Simulation summary

According to r²SCAN, LaMn₂As₂ [I4/mmm] has a distance to the convex hull of 52 meV atom⁻¹, an energy of cohesion of 4.17 eV atom⁻¹, a DOS(EF) of 0.41 per eV per atom, an unenhanced Sommerfeld coefficient γ of 4.80 mJ/(mol K²) and a crystal density of 6.46 g/cm3.
At the r²SCAN level, Ca₂Au₃Ga₄Sb [P4̄m2] shows a distance to the convex hull of 80 meV atom⁻¹, an energy of cohesion of 3.36 eV atom⁻¹, a DOS(EF) of 0.31 per eV per atom, an unenhanced Sommerfeld coefficient γ of 7.3 mJ/(mol K²), a crystal density of 8.40 g/cm3 and a formation energy E_f calculated with spin–orbit coupling (SOC) of -0.546 eV atom⁻¹.
At the r²SCAN+rVV10 level, SrYTe₂ [P4/mmm] shows a distance to the convex hull of 88 meV atom⁻¹, an energy of cohesion of 4.54 eV atom⁻¹, a DOS(EF) of 0.36 per eV per atom, an unenhanced Sommerfeld coefficient γ of 3.36 mJ/(mol K²), a crystal density of 5.56 g/cm3 and a formation energy E_f calculated with spin–orbit coupling (SOC) of -1.712 eV atom⁻¹.
At the r²SCAN level, NiAuZn₂ [P4/mmm] shows a distance to the convex hull of 29 meV atom⁻¹, an energy of cohesion of 2.97 eV atom⁻¹, a DOS(EF) of 0.38 per eV per atom, an unenhanced Sommerfeld coefficient γ of 3.60 mJ/(mol K²), a crystal density of 11.82 g/cm3 and a formation energy E_f calculated with spin–orbit coupling (SOC) of -0.219 eV atom⁻¹.
According to r²SCAN+rVV10, Ba3Pd4Bi2Sb2 [P-3m1] has a distance to the convex hull of 95 meV atom⁻¹, an energy of cohesion of 3.98 eV atom⁻¹, a DOS(EF) of 0.46 per eV per atom, an unenhanced Sommerfeld coefficient γ of 11.9 mJ/(mol K²), a crystal density of 7.69 g/cm3 and a formation energy E_f calculated with spin–orbit coupling (SOC) of -0.765 eV atom⁻¹.
According to r²SCAN+rVV10, Ta2Se8I [I422] has a distance to the convex hull of 0.0 meV atom⁻¹, an energy of cohesion of 4.20 eV atom⁻¹, a DOS(EF) of 0.08 per eV per atom, an unenhanced Sommerfeld coefficient γ of 2.1 mJ/(mol K²), a crystal density of 6.36 g/cm3 and a formation energy E_f calculated with spin–orbit coupling (SOC) of -0.579 eV atom⁻¹.
According to r²SCAN, MnRh₃ [Pmmn] has a distance to the convex hull of 31 meV atom⁻¹, an energy of cohesion of 5.08 eV atom⁻¹, a DOS(EF) of 1.25 per eV per atom, an unenhanced Sommerfeld coefficient γ of 11.84 mJ/(mol K²) and a crystal density of 10.97 g/cm3.
At the r²SCAN level, Ba₄FeOs₂O₁₂ [R3̄m] shows a distance to the convex hull of 0.0 meV atom⁻¹, an energy of cohesion of 5.51 eV atom⁻¹, a DOS(EF) of 0.39 per eV per atom, an unenhanced Sommerfeld coefficient γ of 17.7 mJ/(mol K²), a crystal density of 7.57 g/cm3 and a formation energy E_f calculated with spin–orbit coupling (SOC) of -2.186 eV atom⁻¹.